Computed values

We ran r2SCAN+rVV10 on C₂₀H₂₈Br₂N₈ (space group P1̄) and found that its volume of the unit cell (Z = 1) is 529.5 Å³.
We ran DFT-r2SCAN on ordered Sc₀.₂₅Ga₀.₇₅N (space group Pmn2₁) and found that its cell volume (16 atoms) is 193.4 Å³.
We ran DFT-PBEsol on SrZrAs₂O₈ (space group C2/m) and found that its unit cell volume is 359.2 Å³ and its number of atoms in the cell is 24.
We ran DFT-r2SCAN on YCo₂Cu (space group R3̄m) and found that its conventional cell volume (hexagonal axes) is 535.0 Å³, its number of atoms in the cell is 36 and its volume per atom is 14.86 Å³.
When Co₂Ag₂Ni (space group I4mm) is calculated with EAM (force field), the unit cell volume is 137.0 Å³ and the number of formula units Z is 2.
We ran MS-PBEl on LaYGeN₂O₂ (space group P3m1) and found that its unit cell volume (7 atoms) is 120.5 Å³.
When CaYbPI (space group R3m) is calculated with r2SCAN+rVV10, the unit cell volume (hexagonal axes) is 337.4 Å³, the number of atoms in the cell is 12 and the volume per atom is 28.12 Å³.
We ran PET-MAD-S 1.6 (machine-learned potential) on Si₄GeSn₃ (space group Cm) and found that its volume of the unit cell is 410.0 Å³ and its number of formula units Z is 2.
We ran DFT-r2SCAN on KIO3 (space group P212121) and found that its volume of the unit cell (Z = 4) is 358.4 Å³ and its volume per atom is 17.92 Å³.
We ran MACE-MPA-0 (machine-learned potential) on SnGeSi₆ (space group Cm) and found that its unit cell volume is 358.8 Å³ and its number of formula units Z is 2.
When Ac3NpP2N8 (space group P-3m1) is calculated with DFT-r2SCAN, the volume of the unit cell is 205.7 Å³, the number of formula units Z is 1 and the volume per atom is 14.69 Å³.
When ordered Mg₀.₇₅Cd₀.₂₅O (space group Cmmm) is calculated with DFT-PBEsol, the volume of the unit cell is 166.4 Å³ and the number of atoms in the cell is 16.
We ran DFT-r2SCAN on AlGaO3 (space group R3c) and found that its unit cell volume (hexagonal axes, 30 atoms) is 271.2 Å³.
We ran DFT-PBEsol on CsNaK₄I₆ (space group C2/m) and found that its cell volume is 1039 Å³, its number of atoms in the cell is 24 and its volume per atom is 43.28 Å³.
We ran SOGGA on FeRu₇ (space group Fm3̄m) and found that its conventional cell volume (32 atoms) is 414.4 Å³.
We ran PET-OMat-S (machine-learned potential) on La₂FeIr₄Sn₃ (space group P4̄m2) and found that its unit cell volume is 213.8 Å³ and its number of atoms in the cell is 10.
We ran DFT-r2SCAN on Eu₂MoO₆ (space group C2/c) and found that its unit cell volume (72 atoms) is 961.9 Å³ and its volume per atom is 13.36 Å³.
We ran DFT-PBEsol on Be2AlGaSi2N6 (space group P1) and found that its unit cell volume is 110.0 Å³ and its number of atoms in the cell is 12.
When SbInS₃ (space group R3c) is calculated with vdW-DF, the volume of the unit cell (hexagonal axes) is 806.2 Å³ and the number of atoms in the cell is 30.
When LaCu4Cl12 (space group Im-3) is calculated with DFT-r2SCAN, the volume of the conventional unit cell is 753.8 Å³, the number of atoms in the cell is 34 and the volume per atom is 22.17 Å³.
We ran r2SCAN+rVV10 on Cs₂LaGaCl₆ (space group Fm3̄m) and found that its cell volume V is 1407 Å³ and its number of atoms in the cell is 40.
When Sm₂MnTiO₆ (space group P2₁/c) is calculated with DFT-HSE06, the unit cell volume (Z = 2) is 241.8 Å³ and the volume per atom is 12.09 Å³.
When La₂Ir₄Ge₃Si (space group P4̄m2) is calculated with DFT-r2SCAN, the unit-cell volume is 184.6 Å³ and the number of formula units Z is 1.
We ran DFT-r2SCAN on Y17MnGa5HfO36 (space group Cm) and found that its unit cell volume (Z = 2) is 1577 Å³.
When ZnWN₂ (space group P3m1) is calculated with DFT-HSE06, the cell volume (Z = 4) is 167.4 Å³.
When Au3Ag (space group Pmm2) is calculated with PET-MAD-S 1.6 (machine-learned potential), the unit-cell volume is 71.09 Å³, the number of formula units Z is 1 and the volume per atom is 17.77 Å³.
We ran r2SCANh on Zn₁₅Sn₈RuO₃₂ (space group C2/m) and found that its cell volume V (112 atoms) is 1291 Å³ and its volume per atom is 11.53 Å³.
When CuAu-ordered InGaP2 (space group P-4m2) is calculated with PET-OMAD-S (machine-learned potential), the volume of the unit cell is 90.69 Å³, the number of atoms in the cell is 4 and the volume per atom is 22.67 Å³.
When CsNp2O7 (space group P2/m) is calculated with DFT-r2SCAN, the unit-cell volume is 185.5 Å³, the number of formula units Z is 1 and the volume per atom is 18.55 Å³.
We ran PET-OMat-S (machine-learned potential) on Ni₂AsI (space group R3m) and found that its unit cell volume (hexagonal axes) is 255.0 Å³ and its number of formula units Z is 3.
We ran DFT-r2SCAN on Ho₈Cu₈HgPb₇ (space group Fmm2) and found that its unit cell volume (96 atoms) is 2102 Å³ and its volume per atom is 21.90 Å³.
We ran DFT-PBE on TaNbS₅ (space group Amm2) and found that its unit cell volume is 346.2 Å³ and its number of atoms in the cell is 14.